Simulation summary

D019 Fe<sub>3</sub>Ge [P6<sub>3</sub>/mmc, no. 194], (10-10) surface, film 13.1 angstroms in thickness | PBEsol | surface energy: 1.72 J/m²
TiW2Re [F-43m], (111) surface | r²SCAN | surface energy: 3.51 J/m²
monoclinic Pb<sub>4</sub>S<sub>3</sub>Se [P2<sub>1</sub>/m, no. 11], (001) surface, film 11.9 angstroms in thickness | MS2 (remark: doubtful: it includes the strain energy of another functional's geometry) | surface energy: 0.21 J/m²
monoclinic In<sub>3</sub>SbTe<sub>3</sub> [Cm, no. 8], (100) surface | r2SCAN+rVV10 (remark: may be polar) | surface energy: 0.45 J/m²